crystal	space group	system	theory	remark	result	lab value
V₅S₃Se	I4/m	chemically disordered alloy	DFT-r2SCAN	-	mean nearest-neighbor V–S bond distance 2.48 angstrom; mean nearest-neighbor V–Se bond distance 2.58 angstrom	-
CoMgCuO₄	Imma	at 300 kelvin	r2SCAN+U	-	κph ∥ a 42 W/m-K; κL,b 40 W/m-K; lattice part of the thermal conductivity along c 40 W/m-K	-
HgAg₂LaSi	I4mm	-	PET-OMat-S (machine-learned potential)	-	G_Hill 19.90 GPa; isotropic Young's modulus in the Voigt–Reuss–Hill (VRH) scheme 54.52 GPa; elastic stiffness coefficient c11 94.26 GPa; elastic stiffness coefficient c12 55.25 GPa; elastic stiffness coefficient c13 63.78 GPa; elastic stiffness coefficient c33 75.69 GPa	-
Al₃Ti₈	C2/m	-	DFT-r2SCAN	-	elastic stiffness C11 185 GPa; elastic stiffness C12 91.0 GPa; elastic stiffness C13 51.3 GPa; elastic stiffness C22 159 GPa; elastic stiffness C23 93.4 GPa; elastic stiffness C33 185 GPa	-
VHfWC3	P-3m1	-	r2SCAN+SOC	-	average volume per atom 10.5 Å3/atom	-
Ni₂LaSi	R3̄m	-	DFT-PBEsol	-	enthalpy of formation -0.68 eV/atom	-
Ti3P-type Ta₃Si	-	-	DFT-r2SCAN	-	enthalpy of formation -0.48 eV/atom	formation enthalpy -37 kcal/mol (298 K)
MnCs₂Te₃	Cmcm	-	r2SCAN+rVV10	-	principal EFG component Vzz at the Cs site 3.59 ×10²¹ V/m²; asymmetry parameter η of the Cs EFG tensor 0.84; unsigned quadrupole coupling constant (QCC) of Cs 0.298 MHz; frequency of the uppermost Cs NQR line 0.059 MHz; principal EFG component Vzz at the Mn site -4.45 ×10²¹ V/m²; asymmetry parameter η of the Mn EFG tensor 0.62	-
AgPt₃Ca₂Ge₄	P4̄m2	-	DFT-r2SCAN	-	width of the energy range where the principal components of Re ε differ in sign 0.00 eV; mean imaginary dielectric constant ε₂ due to interband transitions at wavelengths of 800 to 2500 nm 40	-
Al₃PAsSb	C222	uniaxial [010] strain of -3%	GW (G0W0 from r2SCAN)	-	calculated bandgap 1.66 eV	-
V3NiSb5	P21	-	r2SCAN+rVV10	-	average volume per atom 20.8 Å3/atom	-
FeSnF₆·6H₂O	R3̄	-	r2SCAN+U+rVV10	-	E_VBM − E_VBM(opposite spin) 1.65 eV	-
Fe₉Si(121) slab	I4₁/a	-	DFT-r2SCAN	-	surface formation energy 2.50 J m-2	-
HgCu₂SiTeS₃	Cm	vacant silicon site	r2SCAN with HSE06 band edges	-	number of unpaired spins in charge state +2 0.00; number of unpaired spins in charge state 0 0.00; number of unpaired spins in charge state -1 1; number of unpaired spins in charge state -3 1	-
Y₇O₆F₉	C2	-	DFT-r2SCAN	-	bulk modulus 111 GPa	-
CaZnO2	Pmmn	-	DFT-PBEsol	doubtful	directional harmonic mean hole mass ⟨1/mh*⟩⁻¹ 0.857 m₀	-
Bi₈Ga₁₅CoP₈(201) slab	C2	-	r2SCAN+rVV10	-	surface formation energy 0.74 J m-2	-
ReLaNa₂N₄	Pmn2₁	-	DFT-r2SCAN	-	calculated spin-orbit-corrected direct band-gap energy 2.86 eV	-
V₂CuO₆	C2/c	-	r2SCAN+U	-	principal EFG component Vzz at the Cu site -17.9 ×10²¹ V/m²; asymmetry parameter η of the Cu EFG tensor 0.05; unsigned quadrupole coupling constant (QCC) of Cu 95.4 MHz; frequency of the uppermost Cu NQR line 47.7 MHz; principal EFG component Vzz at the V site 2.88 ×10²¹ V/m²; asymmetry parameter η of the V EFG tensor 0.99	-
Sr₇Br₂Cl₁₂	P6̄	-	r2SCAN+rVV10 shifted to the HSE06 gap	-	optical absorption edge at 1 μm⁻¹ (direct transitions only) 6.09 eV; calculated blueshift of the absorption onset from the bandgap 0.03 eV; optical absorption edge at 10 μm⁻¹ (direct transitions only) 6.58 eV; direct absorption coefficient at 589 nm 0.00 per μm; theoretical maximum power conversion efficiency of a 0.5 μm thick solar cell from direct absorption 0.0 %	-
RbMnCl3	Pm-3m	-	r2SCAN+U	-	volume scaling exponent of the magnetic moment 0.12; bulk modulus 35.1 GPa	-
Al₂Pd₈Ge	Immm	-	DFT-r2SCAN	-	L* (CIELAB colour) 82; colour parameter a* 0.00; CIELAB b* (+ yellow, − blue) 4; C*ab 4	-
HfTiIn2	P4/mmm	-	DFT-r2SCAN	-	magnitude of the Ti spin magnetic moment with spin-orbit coupling 0.86 Bohr magnetons	-
Ca3Au2Sb	P-3m1	-	DFT-r2SCAN	-	per-atom electron population of the occupied Au(5d) states 9.9; DOS-weighted average of E − EF over occupied Au 5d states -4.66 eV; per-atom electron population of the occupied Sb(5s) states 1.8; DOS-weighted average of E − EF over occupied Sb 5s states -9.55 eV; per-atom electron population of the occupied Sb(5p) states 4.8; DOS-weighted average of E − EF over occupied Sb 5p states -2.50 eV	-